Calculated properties

| crystal | symmetry | case | theory | remark | result |
|---|---|---|---|---|---|
| Fe(VO)2(PO4)2 | P21/c | - | r2SCAN+U | - | modulus of rigidity (G) 53.0 GPa; elastic modulus 135 GPa; negative ratio of transverse to axial strain 0.28; ρ 3.65 g/cm^3; bulk modulus of elasticity 93.2 GPa; universal elastic anisotropy (AU) 0.87 |
| La2CP (100) surface | P1 | outermost layer La, subsurface La and CP | r²SCAN | - | work function 2.43 eV |
| MoTe2 (0001) (P63/mmc) on Ba4Ta2O9 (0001) (P63/m) | - | - | r2SCAN+rVV10 | - | work of separation per unit area 0.224 J/m²; minimum atom–atom distance between film and substrate 3.65 Å; interface dipole Δ 0.662 eV |
| huntite-type DyAl3B4O12 (10-11) surface | - | - | r²SCAN | - | γ_surf 1.05 J/m² |
| Pt3Pd2W | Cmmm | - | r²SCAN | - | 44 component of the elastic stiffness tensor in Voigt notation 111 GPa; 55 component of the elastic stiffness tensor in Voigt notation 129 GPa; 66 component of the elastic stiffness tensor in Voigt notation 122 GPa |
| Mg2Sn2HgTe5 | P1 | on the lattice of Cd2Sn2HgTe5 | GGA-PBEsol | - | mean distance to the closest neighbouring atom 2.983 Å; average Mg-site bond length (6 nearest neighbors) 3.005 Å |
| Ag2Mg10Y | Fmmm | - | r²SCAN | - | imaginary part of the interband dielectric function at 3 eV 7.3; imaginary part of the interband dielectric function at 5 eV 1.8 |
| Sn4Cu2Ba3 | C2/m | - | r²SCAN | - | DOS at EF with SOC 0.62 per eV per atom |
| Rb4Th2P6Se18 | P-1 | - | r2SCAN+rVV10 | - | hole effective mass along a direction 7° from [110] 1.2 m₀; hole effective mass along a direction 5° from [1−10] 2.2 m₀; mh* (⊥ ab plane) 49 m₀ |
| Pt6Ba2AsP | R-3m | - | r²SCAN | - | volume-specific absorption cross-section σ_abs/V of a small sphere in H₂O (400–700 nm) 18 μm²/μm³; volume-specific absorption cross-section σ_abs/V of a small sphere in H₂O (700–1350 nm) 7.1 μm²/μm³ |
| Bi2CrY6 | P-62m | - | r2SCAN + SOC | - | magnetic anisotropy energy density -0.029 MJ/m³; E_MCA -0.048 meV per magnetic atom |
| PdSn4/GaAs (001) Schottky contact | - | - | r2SCAN with HSE06 band edges | this method failed its lab check | Schottky barrier Φn 0.66 eV; Schottky barrier Φp 0.57 eV |
| TiMg4N4 | P-1 | H in an interstitial position, in the growth that favours it most | r2SCAN with HSE06 band edges | - | formation energy at the VBM for charge state +1 -1.12 eV; formation energy at the VBM for charge state -1 2.97 eV |
| C6H10CdCl4N2 | P21/c | - | r2SCAN+rVV10 | - | m*e (∥ layers) 0.87 m₀; electron DOS effective mass 1.2 m₀; effective density of states at the conduction band edge at 300 K 3.3e+19 cm⁻³; energy of the next conduction band above the lowest one 0.23 eV; hole effective mass 1.5 m₀; hole effective mass parallel to the layers 2.0 m₀ |
| Cr4AlAgS8 | F-43m | - | r²SCAN | - | Ag RMS displacement per axis at 298 K 0.104 Å; Al RMS displacement per axis at 298 K 0.081 Å; Cr RMS displacement per axis at 298 K 0.078 Å; S RMS displacement per axis at 298 K 0.082 Å |
| C12H10Cl2CsN2O4 | P-1 | missing C atom, site 2i at 0.27 0.86 0.2, in equilibrium with the phases into which the crystal would decompose | r2SCAN+rVV10 with HSE06 band edges | - | formation energy at the VBM for charge state 0 1.19 eV |